DFT results

According to r2SCAN+rVV10, cubic SrHg(110) grown on NiAs-type rhodium monotelluride (10-10) has a work of separation of 1.75 J m⁻², a smallest cross-interface atomic separation of 3.16 Å and a Φ(SrHg) − Φ(RhTe) of -2.01 eV.
At the r2SCAN+rVV10 level, I4/mcm W5Si3(100) on Pm-3m FeNi3(100) shows a work of separation of 3.72 J m⁻², a smallest cross-interface atomic separation of 2.36 Å and a Φ(W<sub>5</sub>Si<sub>3</sub>) − Φ(FeNi<sub>3</sub>) of -0.35 eV.
At the r2SCAN+rVV10 level, zircon-type calcium chromate (101) grown on rock-salt magnesium oxide (100) shows a work of separation of 0.71 J m⁻², a smallest cross-interface atomic separation of 2.23 Å and an interface dipole potential of -1.02 eV.
At the r2SCAN+rVV10 level, fluorite calcium fluoride (111) grown on rhombohedral yttrium oxyfluoride (0001) shows a work of separation of 1.23 J m⁻², a smallest cross-interface atomic separation of 2.31 Å and an interface dipole potential of -0.530 eV.
At the r2SCAN+rVV10 level, δ-Ni<sub>2</sub>Si(101) grown on orthorhombic germanium monosulfide (100) (remark: this method failed a lab check: work of separation) shows a work of separation of 1.50 J m⁻².
According to r2SCAN+rVV10, oP<sub>10</sub>-CrB<sub>4</sub>(101) grown on cubic LaPt<sub>2</sub>(100) has a work of separation of 3.32 J m⁻², a smallest cross-interface atomic separation of 2.14 Å and a Φ(CrB<sub>4</sub>) − Φ(LaPt<sub>2</sub>) of 1.36 eV.
At the r2SCAN+rVV10 level, fcc nickel(111) grown on hcp thallium(10-10), lattice match 4 shows a work of separation of 2.07 J m⁻², a smallest cross-interface atomic separation of 2.59 Å and a Φ(Ni) − Φ(Tl) of 1.31 eV.
At the r2SCAN+rVV10 level, P4/mmm TaRu(101) on P6/mmm TaB2(10-12) shows a work of separation of 4.30 J m⁻², a smallest cross-interface atomic separation of 2.14 Å and a Φ(TaRu) − Φ(TaB<sub>2</sub>) of -0.356 eV.
According to r2SCAN+rVV10, cubic gallium nitride (110) grown on monoclinic hafnium trisulfide (001) has a work of separation of 0.37 J m⁻², a smallest cross-interface atomic separation of 2.92 Å and an interface dipole potential of 0.62 eV.
According to r2SCAN+rVV10, P-4m2 InGaP2(100) [zincblende (110)] on Fm-3m MgO(100) has a work of separation of 0.44 J m⁻², a smallest cross-interface atomic separation of 2.32 Å and an interface dipole potential of 1.15 eV.
At the r2SCAN+rVV10 level, rhombohedral strontium cyanamide (01-12) grown on rhombohedral calcium cyanamide (11-20) shows a work of separation of 0.67 J m⁻², a smallest cross-interface atomic separation of 2.37 Å and an interface dipole potential of 0.39 eV.
At the r2SCAN+rVV10 level, hexagonal ruthenium(0001) grown on tetragonal zirconia(101) (remark: this method failed a lab check: work of separation) shows a work of separation of 1.65 J m⁻².
At the r2SCAN+rVV10 level, cubic TiRu(100) grown on cubic rubidium bromide (100) (remark: this method failed a lab check: work of separation) shows a work of separation of 0.66 J m⁻².
According to r2SCAN+rVV10, orthorhombic AuSn<sub>4</sub>(110) grown on tetragonal AlGaAs<sub>2</sub>(100) [zincblende (110)] (remark: this method failed a lab check: work of separation) has a work of separation of 0.90 J m⁻².
At the r2SCAN+rVV10 level, cubic dysprosium oxide (110) grown on orthorhombic GeAsSe(001) shows a work of separation of 0.42 J m⁻², a smallest cross-interface atomic separation of 2.81 Å and an interface dipole potential of -0.47 eV.
At the r2SCAN+rVV10 level, Pm-3m AuZn(110) on Fm-3m TiN(100) shows a work of separation of 1.46 J m⁻², a smallest cross-interface atomic separation of 2.31 Å and a Φ(AuZn) − Φ(TiN) of 2.12 eV.
At the r2SCAN+rVV10 level, I-4 Zr3Te(110) on Im-3m W(110) shows a work of separation of 4.34 J m⁻², a smallest cross-interface atomic separation of 2.34 Å and a Φ(Zr<sub>3</sub>Te) − Φ(W) of -1.40 eV.
At the r2SCAN+rVV10 level, P21/c La2Si2O7(001) on F-43m AlAs(100), fit 2 shows a work of separation of 1.07 J m⁻², a smallest cross-interface atomic separation of 1.76 Å and an interface dipole potential of -2.18 eV.
According to r2SCAN+rVV10, rhombohedral barium hexafluorotitanate (10-10) grown on orthorhombic bismuth vanadate (010) has a work of separation of 0.47 J m⁻², a smallest cross-interface atomic separation of 2.55 Å and an interface dipole potential of -0.25 eV.
According to r2SCAN+rVV10, the lanthanum scandate (100)/lead(111) interface (remark: this method failed a lab check: a work of adhesion's change between two substrates) has a work of separation of 0.67 J m⁻², a min(W<sub>sep</sub>, 2γ_metal) of 0.67 J m⁻² and an angle of contact of 64 deg.
At the r2SCAN+rVV10 level, Cu(001) on HfO2(001) (tetragonal zirconia structure) (remark: this method failed a lab check: a work of adhesion's change between two substrates) shows a work of separation of 0.99 J m⁻², a min(W<sub>sep</sub>, 2γ_metal) of 0.99 J m⁻² and an angle of contact of 121 deg.
According to r2SCAN+rVV10, hexagonal strontium(10-10) grown on tetragonal germanium dioxide (100) (remark: this method failed a lab check: work of separation) has a work of separation of 2.55 J m⁻².
At the r2SCAN+rVV10 level, hexagonal sodium peroxide (10-10) grown on rock-salt magnesium oxide (100) shows a work of separation of 0.923 J m⁻², a smallest cross-interface atomic separation of 2.11 Å and an interface dipole potential of -1.16 eV.
According to r2SCAN+rVV10, rhombohedral ZnPtF<sub>6</sub>(01-12) grown on hafnium oxide (010) [Pbca] has a work of separation of 1.56 J m⁻², a smallest cross-interface atomic separation of 1.93 Å and an interface dipole potential of 1.25 eV.
According to r2SCAN+rVV10, Fm-3m ZrO2(110) on Cm ScAl3N4(010) [wurtzite (11-20)] has a work of separation of 2.12 J m⁻², a smallest cross-interface atomic separation of 1.76 Å and an interface dipole potential of -0.91 eV.
At the r2SCAN+rVV10 level, anti-PbCl2-type cesium sulfide (001) grown on tetragonal Si<sub>3</sub>Ge(210) [diamond structure (310)] shows a work of separation of 1.15 J m⁻², a smallest cross-interface atomic separation of 2.17 Å and an interface dipole potential of -2.88 eV.
According to r2SCAN+rVV10, monoclinic molybdenum dioxide (100) grown on fcc aluminum(111) has a work of separation of 2.05 J m⁻², a smallest cross-interface atomic separation of 1.79 Å and a Φ(MoO<sub>2</sub>) − Φ(Al) of 0.197 eV.
According to r2SCAN+rVV10, tetragonal BaCu<sub>2</sub>O<sub>2</sub>(100) grown on hexagonal gallium nitride (11-20) has a work of separation of 1.70 J m⁻², a smallest cross-interface atomic separation of 1.89 Å and an interface dipole potential of -2.37 eV.
According to r2SCAN+rVV10, hexagonal Sc<sub>5</sub>Si<sub>3</sub>(10-10) grown on orthorhombic strontium stannate (001) (remark: this method failed a lab check: work of separation) has a work of separation of 4.26 J m⁻².
According to r2SCAN+rVV10, L21 Co<sub>2</sub>FeAl(110) grown on cubic aluminum arsenide (110) (remark: this method failed a lab check: work of separation) has a work of separation of 2.44 J m⁻².
According to r2SCAN+rVV10, tetragonal AgIn<sub>5</sub>Se<sub>8</sub>(001) grown on cubic germanium(100) has a work of separation of 0.503 J m⁻², a smallest cross-interface atomic separation of 2.60 Å and an interface dipole potential of 0.180 eV.
According to r2SCAN+rVV10, rhombohedral yttrium oxyfluoride (0001) grown on trigonal calcium iodide (0001) has a work of separation of 0.19 J m⁻², a smallest cross-interface atomic separation of 3.11 Å and an interface dipole potential of 0.15 eV.